## tetragonal K4AgAuBr10 in P4mm, No. 99
MS1 results
volume of the conventional unit cell: 555.3 Å³
number of formula units Z: 1

## trigonal Tl2MgTe2 in P-3m1, No. 164
r²SCAN+rVV10 results
volume of the conventional unit cell: 159.2 Å³
number of formula units Z: 1

## trigonal InNi8CuSn2 in P3m1, No. 156
DFT-PBEsol results
volume of the conventional unit cell: 151.4 Å³
number of atoms in the cell: 12
volume per atom: 12.62 Å³

## tetragonal ScRuIn in I4mm, No. 107
DFT-r2SCAN results
volume of the conventional unit cell: 108.5 Å³
number of atoms in the cell: 6
volume per atom: 18.08 Å³

## orthorhombic W3BC3 in Imm2, No. 44
PET-OMat-S (machine-learned potential) results
volume of the conventional unit cell: 143.9 Å³
number of formula units Z: 2

## hexagonal tungsten disilicide
SCAN results
volume of the conventional unit cell: 119.0 Å³
number of formula units Z: 3

## orthorhombic KPbPO4 in Pnma, No. 62
DFT-r2SCAN results
volume of the conventional unit cell: 422.2 Å³
number of formula units Z: 4

## rhombohedral ordered Rb0.5K1.5O3 in R-3c, No. 167
DFT-r2SCAN results
volume of the conventional unit cell (hexagonal axes): 1192 Å³
number of atoms in the cell: 60

## PdNi2In in P4/mmm
DFT-HSE06 results
remark: doubtful: it relaxed to a cell whose proportions differ from the given one's by over 8%
volume of the conventional unit cell (Z = 1): 58.83 Å³
volume per atom: 14.71 Å³

## hexagonal lead selenide (PbSe) in P63mc, No. 186
BEEF-vdW results
remark: doubtful: it relaxed to a cell whose proportions differ from the given one's by over 8%
volume of the conventional unit cell (Z = 4): 292.8 Å³

## La4Co2Ni in I-42d
DFT-r2SCAN results
volume of the conventional unit cell: 674.2 Å³
number of formula units Z: 4

## Rh2AgCu3 in P4/mmm
DFT-r2SCAN results
volume of the conventional unit cell (6 atoms): 79.95 Å³